Calculated properties

## monoclinic GaNbO4 in C2/m, #12
PET-MAD corrected by r²SCAN results
mean CLTE, 300 K to 1200 K (MD, DFT-corrected potential): 6.8 10⁻⁶/K
absolute value of the average linear CTE (300–1200 K): 6.8 10⁻⁶/K
max-to-min spread Δα of the lattice-parameter expansion coefficients between 300 and 1200 K in MD simulations using a DFT-corrected interatomic potential: 9.2 10⁻⁶/K